Simulation summary

compound	space group	system	theory	remark	result
wurtzite BeO	P63mc	vacancy of O next to a vacancy of O	HSE	v_O–v_O(-4) may not be converged	metastable transition level above valence band (-3/-4) 8.52 eV; metastable transition level below conduction band (-3/-4) 1.06 eV
cubic Y₂O₃	-	vacancy–calcium defect pair (Va_Y–Ca_Y)	r²SCAN	the host may rearrange around Ca_Y–v_Y(-1)	metastable transition level above valence band (-1/-2) 1.40 eV
beta-Si3N4	P63/m	Al on Si's site next to Ge on Si's site	r²SCAN	Al_Si–Ge_Si(-3) has rearranged away from the named sites; some electrons of Al_Si–Ge_Si(-3) may be the host's own	metastable transition level above valence band (-2/-3) 3.30 eV
diamond (C)	-	carbon–beryllium defect pair (Cᵢ–Be_C)	HSE	-	metastable transition level above valence band (-1/-2) 4.34 eV; metastable transition level below conduction band (-1/-2) 0.96 eV
monoclinic HfO2	P21/c	S on O's site next to interstitial Li	HSE	S_O–Li_i(+7) may not be converged; the host may rearrange around S_O–Li_i(+7); a level of S_O–Li_i may be missing	metastable transition level above valence band (+7/+6) 1.16 eV; metastable transition level below conduction band (+7/+6) 4.53 eV
alpha-quartz SiO₂	P3₂21	vacancy–vacancy defect pair (Va_O–Va_O)	HSE	v_O–v_O(+4) may not be converged	metastable transition level above valence band (+4/+3) 3.36 eV; metastable transition level below conduction band (+4/+3) 4.42 eV
cubic GaAs	-	vacancy–silicon defect pair (Va_As–Si_Ga)	HSE	Si_Ga–v_As can rearrange into a lower defect	metastable transition level above valence band (+2/+1) 0.70 eV; metastable transition level below conduction band (+2/+1) 0.65 eV; metastable transition level above valence band (+1/0) 0.36 eV; metastable transition level below conduction band (+1/0) 0.99 eV
β-Ga2O3	C2/m	C on O's site	r²SCAN	-	metastable transition level above valence band (+4/+3) 1.39 eV; metastable transition level above valence band (+3/+2) 1.23 eV; metastable transition level above valence band (+2/+1) 1.64 eV; metastable transition level above valence band (+1/0) 1.11 eV